With r2SCAN+rVV10, we obtain for BeTe (beryllium telluride) (space group R-3m) a formation energy from the elements of -0.33 eV/atom. Calculations on GaLuO3 (space group P2_1/c) with r2SCANh, of the electrons alone, at long wavelengths yield a RI of 1.847 and a Δn of 0.049. Calculations on VZnTlF6 (space group Imma) with r2SCAN+U yield an electron effective mass mn* (density of states) of 20 mₑ, an effective density of states for electrons at room temperature of 2.3e+21 per cm³, an energy separation to the next conduction band of the same spin of 0.99 eV, an effective hole mass for density of states calculations of 24 mₑ, a 300 K effective density of valence-band states NV of 2.9e+21 per cm³ and an energy separation to the next valence band of the same spin of 0.02 eV. With LDA, we obtain for PbZrSr2O6 (space group P2_1/c) an electron effective mass m* of 0.49 mₑ. With r2SCAN + SOC, we obtain for holes in SnRbIO6 (space group P6_322) (remark: The holes are so heavy that they may hop rather than move in bands, which the calculation assumes) a maximum PF/τ at 900 K of 4.0 ×10¹⁰ W/(m K² s). With r2SCAN, we obtain for CeLa2Si2 (space group P4/mbm) an average volume per atom of 27.6 Å³ per atom. Calculations on SnCe4Se3 (space group I4/mmm) with r2SCAN+rVV10 yield an ωp of 2.53 eV, an RMS Fermi velocity of 3.53 ×10⁵ m/s, an interconnect figure of merit ρλ of 28.2 ×10⁻¹⁶ Ω m², a minimum plasma energy ħω_p of 1.75 eV, a ħω_p (max) of 2.84 eV and a ρλ along the most favorable axis of 22.8 ×10⁻¹⁶ Ω m². Calculations on Nb2TiGe2 (space group P4/mbm) with r2SCAN yield a bare intraband plasma frequency ħω_p of 2.29 eV, a lowest bare plasma energy over all polarisations of 2.15 eV, a lowest volume plasmon energy Ep of 19.30 eV, a −Re(ε)/Im(ε) at a wavelength of 633 nm of 0.02, a solar absorptance at zero transmittance of 44 % and a visible light transmission (VLT) through a 10 nm film of 26 %. With r2SCAN+rVV10 shifted to the HSE06 gap, we obtain for C6H15N3O10P2 (space group P2_1) an E_onset (direct absorption, α = 1/μm) of 5.99 eV, a calculated blueshift of the absorption onset from the bandgap of 0.01 eV, an E_onset (direct absorption, α = 10/μm) of 6.00 eV, a direct optical absorption coefficient α at λ = 589 nm of 0.00 per μm and an ideal solar cell efficiency for a 0.5 μm thick absorber with direct absorption only of 0.0 %. Calculations on HfN (100) deposited on AlN (10-10) with r2SCAN+rVV10 (remark: this method failed a lab check: work of separation) yield an ideal work of separation of 1.94 J m⁻². Calculations on the 121Sb Mössbauer spectrum of BaMgSbF7 (space group P21/c) with r2SCAN yield a Sb isomer shift relative to InSb of -8.76 mm/s, a signed quadrupole coupling constant (QCC) of Sb of 8.66 mm/s, a principal component of the electric field gradient at the antimony site of -19.8 ×10²¹ V/m² and a (Vxx − Vyy)/Vzz at the Sb site of 0.11. With HSE06, we obtain for C12H12CdN12 (space group P-1) a calculated energy band gap of 5.71 eV. Calculations on a thin (100)-oriented layer of SrBa2S3 (about 11 Å thick ({110} on the underlying cubic axes), with Pb for the outermost Ba) with HISS yield an EA of 3.51 eV. Calculations on SbBrCl3 (space group P1) with optB86b-vdW yield a chain binding energy of 153 meV/Å and an energy of the isolated chain relative to the most stable bulk phase of 229 meV/Å. With HSE06, we obtain for ordered SnSe1.5S0.5 (space group R-3m) a calculated energy band gap of 1.04 eV. With r2SCAN, we obtain for MoLaB3 (space group P2_1/m) a 11 component of the elastic stiffness tensor in Voigt notation of 353 GPa, a 12 component of the elastic stiffness tensor in Voigt notation of 74.4 GPa, a 13 component of the elastic stiffness tensor in Voigt notation of 98.1 GPa, a 22 component of the elastic stiffness tensor in Voigt notation of 421 GPa, a 23 component of the elastic stiffness tensor in Voigt notation of 68.3 GPa and a 33 component of the elastic stiffness tensor in Voigt notation of 321 GPa. Calculations on Ba2P2TeO9 (space group P-1) with r2SCAN yield an E above hull of 0.0 meV/atom, an energy of cohesion of 5.37 eV/atom, a D_calc of 4.69 g/cm^3 and a formation energy E_f calculated with spin–orbit coupling (SOC) of -2.603 eV/atom. With r2SCAN, we obtain for N substituting for O (N_O) in a-TeO2 (mean over sites) (remark: the same calculation in HSE06 failed its lab check; a learned potential made the glass) a (+/0) CTL above the VBM of 1.44 eV, a (0/-) CTL above the VBM of 0.64 eV and a (+/-) CTL above the VBM of 1.04 eV. With r2SCAN, we obtain for GaPt2CdBa (space group I-4m2) (remark: without LO-TO splitting) a top zone-centre optical mode of 162 1/cm. Calculations on a GeSe/InSe heterobilayer with r2SCAN+rVV10 yield an interlayer binding energy of 16.00 meV/Å^2, a d_int of 3.336 Å and an interface dipole of 0.017 eV. With LDA, we obtain for Al3Fe2 (space group P-3m1) a net magnetization of 0.00 μB per atom. With r2SCAN, we obtain for GaCoHf (space group P-62m) a size of the Ga NMR quadrupolar coupling CQ of 17.4 MHz and a Ga NQR frequency ν_NQR (highest line) of 8.87 MHz. With r2SCAN, we obtain for ScZrRh (space group Cmcm) an ωp of 3.96 eV, an RMS Fermi velocity of 4.10 ×10⁵ m/s, an interconnect figure of merit ρλ of 14.0 ×10⁻¹⁶ Ω m², a minimum plasma energy ħω_p of 2.56 eV, a ħω_p (max) of 5.01 eV and a ρλ along the most favorable axis of 9.03 ×10⁻¹⁶ Ω m². With r2SCAN, we obtain for AgSiF6 (space group P-1) (at 600 K) a frequency below which phonons contribute 50% of κL in 100 nm grains of 58 1/cm and a frequency below which phonons contribute 90% of κL in 100 nm grains of 487 1/cm.